r²SCAN run on CuSnAsS4 in No. 74 finished: per-atom electron population of the occupied Cu(3d) states = 9.7, normalized first moment of the occupied Cu 3d projected density of states about the VBM = -1.99 eV, per-atom electron population of the occupied Sn(5s) states = 1.2, normalized first moment of the occupied Sn 5s projected density of states about the VBM = -8.60 eV, per-atom electron population of the occupied Sn(5p) states = 2.0, per-atom electron population of the occupied As(4s) states = 2.0
r²SCAN+rVV10 run on CsKLiI3 in No. 63 finished: per-atom electron population of the occupied Cs(5p) states = 6.0, normalized first moment of the occupied Cs 5p projected density of states about the VBM = -7.08 eV, per-atom electron population of the occupied K(3p) states = 6.0, normalized first moment of the occupied K 3p projected density of states about the VBM = -12.27 eV, per-atom electron population of the occupied I(5p) states = 5.7, normalized first moment of the occupied I 5p projected density of states about the VBM = -0.77 eV
r²SCAN+rVV10 run on BaCa3Ni in Pmn21 finished: per-atom electron population of the occupied Ba(5p) states = 6.0, centre of gravity of the occupied Ba 5p states with respect to the Fermi energy = -14.26 eV, per-atom electron population of the occupied Ni(3d) states = 9.2, centre of gravity of the occupied Ni 3d states with respect to the Fermi energy = -1.66 eV
r²SCAN run on MgGa4Sn in No. 2 finished: per-atom electron population of the occupied Sn(5p) states = 2.3, centre of gravity of the occupied Sn 5p states with respect to the Fermi energy = -3.21 eV
r²SCAN+rVV10 run on C13H18ClNO in No. 2 finished: per-atom electron population of the occupied C(2p) states = 2.9, normalized first moment of the occupied C 2p projected density of states about the VBM = -4.11 eV, per-atom electron population of the occupied H(1s) states = 0.7, normalized first moment of the occupied H 1s projected density of states about the VBM = -4.87 eV, per-atom electron population of the occupied O(2p) states = 4.6, normalized first moment of the occupied O 2p projected density of states about the VBM = -2.67 eV
r²SCAN run on In3Sb5O12 in No. 217 finished: per-atom electron population of the occupied In(5s) states = 0.6, normalized first moment of the occupied In 5s projected density of states about the VBM = -5.56 eV, per-atom electron population of the occupied In(5p) states = 0.7, normalized first moment of the occupied In 5p projected density of states about the VBM = -3.90 eV, per-atom electron population of the occupied Sb(5s) states = 1.5, normalized first moment of the occupied Sb 5s projected density of states about the VBM = -6.16 eV
r²SCAN run on coldwellite (Pd3Ag2S) finished: per-atom electron population of the occupied Pd(4d) states = 9.3, centre of gravity of the occupied Pd 4d states with respect to the Fermi energy = -3.03 eV, per-atom electron population of the occupied Ag(4d) states = 9.9, centre of gravity of the occupied Ag 4d states with respect to the Fermi energy = -4.45 eV, per-atom electron population of the occupied S(3p) states = 4.4, centre of gravity of the occupied S 3p states with respect to the Fermi energy = -6.14 eV
r²SCAN run on BaIn2(P2O7)2 in No. 15 finished: per-atom electron population of the occupied Ba(5p) states = 6.0, normalized first moment of the occupied Ba 5p projected density of states about the VBM = -10.44 eV, per-atom electron population of the occupied In(5s) states = 0.5, normalized first moment of the occupied In 5s projected density of states about the VBM = -6.32 eV, per-atom electron population of the occupied In(5p) states = 0.7, normalized first moment of the occupied In 5p projected density of states about the VBM = -4.66 eV
r²SCAN run on KPaOS2 in No. 123 finished: per-atom electron population of the occupied O(2p) states = 4.5, normalized first moment of the occupied O 2p projected density of states about the VBM = -3.92 eV, per-atom electron population of the occupied S(3p) states = 4.6, normalized first moment of the occupied S 3p projected density of states about the VBM = -1.66 eV
r²SCAN+U run on CsLiUI6 in P-31c finished: per-atom electron population of the occupied Cs(5p) states = 6.0, normalized first moment of the occupied Cs 5p projected density of states about the VBM = -7.51 eV, per-atom electron population of the occupied U(6d) states = 2.3, per-atom electron population of the occupied U(5f) states = 2.8, normalized first moment of the occupied U 5f projected density of states about the VBM = -0.62 eV, per-atom electron population of the occupied I(5p) states = 5.4
r²SCAN run on Na8AmSi6O18 in No. 166 finished: per-atom electron population of the occupied O(2p) states = 5.2, normalized first moment of the occupied O 2p projected density of states about the VBM = -3.17 eV
r²SCAN run on HfZr2Pd4Sb4 in No. 6 finished: per-atom electron population of the occupied Sb(5s) states = 1.5, centre of gravity of the occupied Sb 5s states with respect to the Fermi energy = -10.31 eV, per-atom electron population of the occupied Sb(5p) states = 3.6, centre of gravity of the occupied Sb 5p states with respect to the Fermi energy = -3.72 eV
r²SCAN run on La3Y2NbN6 in No. 12 finished: per-atom electron population of the occupied Nb(4d) states = 3.0, centre of gravity of the occupied Nb 4d states with respect to the Fermi energy = -4.01 eV, per-atom electron population of the occupied N(2p) states = 4.0, centre of gravity of the occupied N 2p states with respect to the Fermi energy = -3.30 eV
r²SCAN+rVV10 run on K4Ce3PuS8 in No. 166 finished: per-atom electron population of the occupied Pu(5f) states = 5.3, normalized first moment of the occupied Pu 5f projected density of states about the VBM = -1.16 eV, per-atom electron population of the occupied S(3p) states = 4.8, normalized first moment of the occupied S 3p projected density of states about the VBM = -3.14 eV
r²SCAN+rVV10 run on C5H4O2N2 in No. 4 finished: per-atom electron population of the occupied N(2p) states = 3.5, normalized first moment of the occupied N 2p projected density of states about the VBM = -3.94 eV
r²SCAN run on La2Ir4CuGe3 in No. 115 finished: per-atom electron population of the occupied Cu(3d) states = 9.7, centre of gravity of the occupied Cu 3d states with respect to the Fermi energy = -2.95 eV, per-atom electron population of the occupied Ge(4s) states = 1.4, centre of gravity of the occupied Ge 4s states with respect to the Fermi energy = -9.53 eV, per-atom electron population of the occupied Ge(4p) states = 2.8, centre of gravity of the occupied Ge 4p states with respect to the Fermi energy = -4.08 eV